La2Au3Zn4Ge (space group P-4m2) was studied in r2SCAN, where its Ge quadrupolar coupling magnitude equals 56.9 MHz and its highest NQR transition frequency for Ge equals 9.49 MHz.